First-principles data

Ga2InGe (Pmmm)
functional: PBEsol
cell volume: 81.35 Å³
number of formula units Z: 1

CoFe6 (R-3m)
functional: r2SCAN+rVV10
cell volume (hexagonal axes): 239.6 Å³
number of formula units Z: 3

Ni12TiSi3 (Im-3m)
functional: r²SCAN
cell volume (Z = 2): 340.5 Å³

Ga2Cr5Ti (P-4m2)
functional: PBEsol
cell volume (Z = 1): 97.79 Å³

Al3GaIn3N7 (Cm)
functional: PET-OMAD-S (machine-learned potential)
cell volume (28 atoms): 352.3 Å³
volume per atom: 12.58 Å³

AlLuF6 (Fm-3m)
functional: HSE06
cell volume (Z = 4): 493.1 Å³

B2 YZn (Pm-3m)
functional: PBEsol
cell volume (2 atoms): 43.53 Å³
volume per atom: 21.76 Å³

NiP2Se7 (C2/c)
functional: r2SCAN+rVV10
cell volume: 1204 Å³
number of atoms in the cell: 40

ZnPdCs2Br6 (I4/mmm)
functional: r²SCAN
cell volume (20 atoms): 657.8 Å³

CaCu5-type GdFe5 (P6/mmm)
functional: r²SCAN
cell volume (Z = 1): 90.78 Å³

NbMoSe4 (P-3m1)
functional: rev-vdW-DF2
cell volume (Z = 2): 254.6 Å³
volume per atom: 21.21 Å³

LuAcNa2Te4 (P2/m)
functional: rMS-RPBEl
cell volume (8 atoms): 279.9 Å³